Compound & Symmetry & Method & Remark & Result & measured \\
\hline
a-Ti0.3Si0.26Ta0.25Nb0.19O2.22 & - & r2SCAN+rVV10 & a learned potential made the glass & mass density (ρ) 4.401 g/cm3; Young's modulus 75.822 GPa; mean number of nearest neighbours around a cation 5.011; average nearest-neighbor bond length 1.856 angstrom; per-atom formation energy -3.029 eV/atom & - \\
hexagonal tin sulfide (Sn2S3) & P63/mmc, no. 194 & vdW-DF-cx & - & calculated density 4.82 g/cm3; electronic density of states at the Fermi level N(EF) 0.451 per eV per atom & Sn2S3 (ottemannite, Pnma): density 4.806 g/cm³ (calculated from X-ray cell) \\
orthorhombic Sr-Ag-Sn compound Sr2Ag5Sn3 & Ibam, no. 72 & r²SCAN & - & calculated density 7.14 g/cm3; energy relative to competing phases 45 meV/atom; cohesive energy per atom 3.09 eV/atom; electronic density of states at the Fermi level N(EF) 0.36 per eV per atom & - \\
tetragonal tungsten silicide (WSi3) & I4/mmm, no. 139 & r²SCAN & - & calculated density 7.70 g/cm3; energy relative to competing phases 303 meV/atom; cohesive energy per atom 5.42 eV/atom; electronic density of states at the Fermi level N(EF) 0.34 per eV per atom & - \\